Calculated properties

| crystal | space group | system | functional | remark | result |
|---|---|---|---|---|---|
| amorphous Sb40Se55S5 | - | - | r2SCAN+rVV10 | a learned potential made the glass | dens. 5.11 g/cc |
| a-TiHfOx (Ti:Hf = 54:46) | - | - | r2SCAN+rVV10 | a learned potential made the glass | mass density ρm 6.658 g/cc; Young's modulus E 138.894 GPa; average number of nearest neighbors per cation 6.150; mean bond length ⟨d⟩ 2.030 angstrom; E_form -3.495 eV atom⁻¹ |
| Ca3Ag4Zn4 | #12 | - | r2SCAN meta-GGA | - | mass per unit volume 5.68 g/cc |
| Au2ScInO4 | #166 | - | r2SCAN+rVV10 | - | mass per unit volume 9.09 g/cc; E_coh per atom 5.06 eV atom⁻¹ |
| a-SiZrGeOx (Si:Zr:Ge = 61:21:18) | - | - | r2SCAN+rVV10 | a learned potential made the glass | dens. 3.09 g/cc |
| Hf3Si2S | #59 | - | r2SCAN meta-GGA | - | mass per unit volume 10.16 g/cc; ΔE vs. competing phases 72 meV per atom; E_coh per atom 6.29 eV atom⁻¹; Fermi-level density of states 0.30 per eV per atom |
| LaReN3 | #167 | - | optB86b-vdW | - | mass per unit volume 9.96 g/cc; ΔE vs. competing phases -92 meV per atom; Fermi-level density of states 0.23 per eV per atom |
| Ge2MoN4 | #194 | - | r2SCAN meta-GGA | - | mass per unit volume 6.15 g/cc; E_coh per atom 5.00 eV atom⁻¹ |
| RbAuTe | #194 | - | r2SCAN+rVV10 | - | mass per unit volume 6.92 g/cc; ΔE vs. competing phases -48 meV per atom; E_coh per atom 3.12 eV atom⁻¹; Fermi-level density of states 0.02 per eV per atom |
| CoGa3 | #136 | - | revTPSS | - | mass per unit volume 7.40 g/cc; Fermi-level density of states 0.20 per eV per atom |
| Ni0.8Ta0.09P0.06Al0.05 metallic glass | - | - | r2SCAN meta-GGA | a learned potential made the glass | mass density ρm 9.689 g/cc; E_form -0.172 eV atom⁻¹ |
| Rh2OS2 | R3m | - | r2SCAN+rVV10 | - | mass per unit volume 6.02 g/cc; ΔE vs. competing phases 247 meV per atom; E_coh per atom 4.65 eV atom⁻¹; Fermi-level density of states 0.39 per eV per atom |
| Zr5Te4 | I4/m | - | r2SCAN meta-GGA | - | mass per unit volume 7.01 g/cc; ΔE vs. competing phases -21 meV per atom; E_coh per atom 5.13 eV atom⁻¹; Fermi-level density of states 0.62 per eV per atom |
| Sc11Hg4B20 | #187 | - | r2SCAN meta-GGA | - | mass per unit volume 6.06 g/cc; ΔE vs. competing phases 17 meV per atom; E_coh per atom 5.65 eV atom⁻¹; Fermi-level density of states 0.34 per eV per atom |
| GeNS | #60 | - | r2SCAN meta-GGA | - | mass per unit volume 3.94 g/cc; ΔE vs. competing phases 176 meV per atom; E_coh per atom 3.96 eV atom⁻¹ |
| MgBe2N2 | P-3m1 | - | r2SCAN meta-GGA | - | mass per unit volume 3.09 g/cc; ΔE vs. competing phases -93 meV per atom; E_coh per atom 4.99 eV atom⁻¹ |
| KCuFeO2F2 | P4/nmm | - | r2SCAN+U | - | mass per unit volume 4.19 g/cc; ΔE vs. competing phases 149 meV per atom |
| Ca4Cu3Mn2O4S4 | #72 | - | r2SCAN meta-GGA | - | mass per unit volume 4.29 g/cc; ΔE vs. competing phases 42 meV per atom; E_coh per atom 4.81 eV atom⁻¹; Fermi-level density of states 0.05 per eV per atom |
| RaCrS2 | #129 | spins antiparallel between neighbouring (100) planes | r2SCAN meta-GGA | - | mass per unit volume 5.592 g/cc; mean NN distance 2.646 angstrom |
| LiRhAl2 | Fm-3m | - | r2SCAN meta-GGA | - | mass per unit volume 5.06 g/cc; ΔE vs. competing phases -30 meV per atom; E_coh per atom 4.29 eV atom⁻¹; Fermi-level density of states 0.35 per eV per atom |
| Fe0.84Sn0.16 metallic glass | - | - | r2SCAN meta-GGA | a learned potential made the glass; some cells are partly ordered | dens. 7.90 g/cc |
| NbMnAl | #194 | spins antiparallel between neighbouring (11-20) planes | DFT (PBEsol) | - | mass per unit volume 6.615 g/cc; mean NN distance 2.566 angstrom |
| a-In0.51Si0.28Ga0.21Ox | - | - | r2SCAN+rVV10 | a learned potential made the glass | mass density ρm 5.291 g/cc; Young's modulus E 101.782 GPa; average number of nearest neighbors per cation 5.004; mean bond length ⟨d⟩ 1.986 angstrom; E_form -2.187 eV atom⁻¹ |
| Cu2NbO4F | #14 | - | r2SCAN meta-GGA | - | mass per unit volume 5.59 g/cc; ΔE vs. competing phases 116 meV per atom; E_coh per atom 5.13 eV atom⁻¹ |